DFT results

When Al4GaPAs4 (R3m) is calculated with DFT-PBEsol, the mean atomic volume is 22.4 Å^3/atom.
When K2Rh2GeO6 (C2/m) is calculated with DFT-HSE06, the calculated minimum vertical gap between the valence and conduction bands is 3.92 eV and the calculated fundamental gap including spin–orbit effects is 3.87 eV.